DFT results

[PBE+D3(BJ)] MnBiSbTe4 [R3m], nanosheet, 1L: cleavage energy Ecl = 0.46 J/m^2
[SevenNet-0+D3(BJ) (machine-learned potential)] 1T-SnSe2 [P-3m1], sheet, 2 layers: cleavage energy Ecl = 0.34 J/m^2
[r2SCAN+D3(BJ)] NbMoSe4 [Cm], nanosheet, number of layers: 2: cleavage energy Ecl = 0.50 J/m^2
[PBE+D4] Sb2SeTe2 [R-3m], nanosheet, 1L: cleavage energy Ecl = 0.47 J/m^2
[PET-OMAD-S+D3(BJ) (machine-learned potential)] Bi4Sb2Se3Te6 [Cm], sheet, 1 layer: cleavage energy Ecl = 0.70 J/m^2
[r2SCAN+D3(BJ)] ordered WSe1.5S0.5 [Cm], nanosheet, 1L: cleavage energy Ecl = 0.45 J/m^2
[LDA] C [R-3m], sheet, 3 layers: cleavage energy Ecl = 0.09 J/m^2
[LDA] ordered AlSe0.5S0.5 [R3m], nanosheet, number of layers: 2: cleavage energy Ecl = 0.13 J/m^2
[PBE+D3(BJ)] Sb2Te3 [R-3m], nanosheet, 1L: cleavage energy Ecl = 0.49 J/m^2
[PET-MAD-S 1.6+D3(BJ) (machine-learned potential)] In3Se2S [Cm], sheet, 1 layer: cleavage energy Ecl = 0.30 J/m^2
[rev-vdW-DF2] Ge3SSeTe [P3m1], nanosheet, number of layers: 3: cleavage energy Ecl = 1.21 J/m^2
[MACE-MPA-0+D3(BJ) (machine-learned potential)] MgSn3O4 [I4mm], nanosheet, 1L: cleavage energy Ecl = 0.56 J/m^2